First-principles data

Formula; Space group; System; Method; Result
Ti2CH2; P-3m1, No. 164; -; DFT-r2SCAN; r2SCAN electron-phonon resistivity at 300 K in the lowest-resistivity direction, including any SOC correction 12.90 μΩ·cm
SrAgAl3; I4mm, No. 107; spin-orbit: if heavy; DFT-r2SCAN; "r2SCAN electron-phonon resistivity at 300 K in the lowest-resistivity direction, including any SOC correction 11.64 μΩ·cm; ρ_max/ρ_min over directions (r2SCAN, SOC-corrected where applicable) 1.25; resistivity due to phonon scattering at 77 K, calculated with Ziman's formula 1.82 μΩ·cm; relative increase in electron-phonon resistivity with temperature at 300 K in r²SCAN (spin-orbit correction included, if any) 0.371 % per K; Drude relaxation time at 300 K (r2SCAN, with any spin-orbit correction) 13.1 fs; plasma frequency (r2SCAN, with any SOC correction) 5.47 eV"
ZrBe4C3; R-3m, No. 166; spin-orbit: if heavy; DFT-r2SCAN; "r2SCAN electron-phonon resistivity at 300 K in the lowest-resistivity direction, including any SOC correction 29.20 μΩ·cm; ρ_max/ρ_min over directions (r2SCAN, SOC-corrected where applicable) 1.31; phonon-limited resistivity at 77 K from the Ziman formula (r2SCAN, including any spin-orbit correction) 1.91 μΩ·cm; temperature coefficient of the phonon-limited resistivity at 300 K 0.531 % per K; Drude relaxation time at 300 K (r2SCAN, with any spin-orbit correction) 29.4 fs; plasma frequency (r2SCAN, with any SOC correction) 2.29 eV"
Ni2GaAl2; I4mm, No. 107; -; DFT-r2SCAN; r2SCAN electron-phonon resistivity at 300 K in the lowest-resistivity direction, including any SOC correction 11.87 μΩ·cm
CaMg5Pd; Cmcm, No. 63; spin-orbit: if heavy; DFT-r2SCAN; "r2SCAN electron-phonon resistivity at 300 K in the lowest-resistivity direction, including any SOC correction 7.69 μΩ·cm; ρ_max/ρ_min over directions (r2SCAN, SOC-corrected where applicable) 1.92; phonon-limited resistivity at 77 K from the Ziman formula (r2SCAN, including any spin-orbit correction) 1.59 μΩ·cm; relative increase in electron-phonon resistivity with temperature at 300 K in r²SCAN (spin-orbit correction included, if any) 0.367 % per K; τ_Drude(300 K) 18.8 fs; plasma energy ħω_p (r2SCAN) 4.92 eV"
LiMg2In3; P4/mmm, No. 123; spin-orbit: if heavy; DFT-r2SCAN; "r2SCAN electron-phonon resistivity at 300 K in the lowest-resistivity direction, including any SOC correction 6.41 μΩ·cm; ρ_max/ρ_min over directions (r2SCAN, SOC-corrected where applicable) 1.62; phonon-limited resistivity at 77 K from the Ziman formula (r2SCAN, including any spin-orbit correction) 1.43 μΩ·cm; relative increase in electron-phonon resistivity with temperature at 300 K in r²SCAN (spin-orbit correction included, if any) 0.351 % per K; Drude relaxation time at 300 K (r2SCAN, with any spin-orbit correction) 9.6 fs; plasma frequency (r2SCAN, with any SOC correction) 8.31 eV"